Computed values

When BaGeP [Pmma] is calculated with r2SCAN+rVV10, the ε″ (interband, 3 eV) is 6.0 and the ε″ (interband, 5 eV) is 8.1.